* W in place of Ni at the interface of NiSi(001) on Si(001), 0.56×10¹⁴ per cm²: DFT (r2SCAN) (remark: an idealized interface; this method failed its lab check) n-SBH shift relative to the undoped interface -0.05 eV